DFT results

Task: estimate the DFT-r2SCAN result for rhombohedral TiCr2Co9 [R3m, no. 160].
Answer: elastic constant (C11) 322 GPa, elastic constant (C12) 142 GPa, elastic constant (C13) 72.2 GPa, elastic constant (C33) 322 GPa, elastic constant (C44) 90.3 GPa and elastic constant (C14) -19.3 GPa